First-principles data

| crystal | symmetry | method | maximum phonon frequency [cm-1] | zone-center wavenumber ν_LO of the highest longitudinal mode [cm-1] | mean phonon frequency [cm-1] | θ_D (from mean phonon frequency) [K] | largest frequency gap in the phonon band structure [cm-1] | vibrational zero-point energy [meV/atom] |
|---|---|---|---|---|---|---|---|---|
| manganese(II) perrhenate (MnRe2O8) | C2/m | r2SCAN+U+rVV10 | 1018 | 1018 | 389 | 747 | 490 | 72.4 |
| Sr4GeN4 | C2/c | r²SCAN | 655 | 655 | 265 | 509 | 55 | 49.4 |